Calculated properties

C21H21OP in R3
functional: r2SCAN+rVV10
elastic constant C15: -1.7 GPa